Calculated properties

α-alumina, defect pair of a carbon atom occupying an aluminum lattice site and an oxygen vacancy defect by PBE0 (remark: C_Al–v_O(-1) can rearrange into a lower defect; C_Al–v_O can rearrange into a lower defect) → pair binding energy for C_Al (q = -1) + Vac_O (q = 0) ⇌ (C_Al-Vac_O) (q = -1) (energy released on pairing) 2.51 eV
o-hafnium oxide [Pca21], defect pair of a tantalum atom occupying a hafnium lattice site and an yttrium atom occupying a hafnium lattice site by DFT-HSE06 (remark: some electrons of Ta_Hf–Y_Hf(-3) may be the host's own) → pair binding energy for Ta_Hf (q = -2) + Y_Hf (q = -1) ⇌ (Ta_Hf-Y_Hf) (q = -3) (energy released on pairing) -0.02 eV
InGaZnO4 [P2/m], Li on Zn's site next to a vacancy of Ga, an ordered alloy by DFT-r2SCAN (remark: Li_Zn–v_Ga(-4) can rearrange into a lower defect; Li_Zn–v_Ga(-4) may not be converged; Li_Zn–v_Ga can rearrange into a lower defect; v_Ga can rearrange into a lower defect) → pair binding energy for Li_Zn (q = -1) + Vac_Ga (q = -3) ⇌ (Li_Zn-Vac_Ga) (q = -4) (energy released on pairing) -1.14 eV
4H-silicon carbide, defect pair of a boron atom occupying a carbon lattice site and an oxygen atom occupying a carbon lattice site by DFT-HSE06 → pair binding energy for B_C (q = -1) + O_C (q = +2) ⇌ (B_C-O_C) (q = +1) (energy released on pairing) 1.09 eV, pair binding energy for B_C (q = -1) + O_C (q = +1) ⇌ (B_C-O_C) (q = 0) (energy released on pairing) 0.73 eV, pair binding energy for B_C (q = -1) + O_C (q = 0) ⇌ (B_C-O_C) (q = -1) (energy released on pairing) 0.45 eV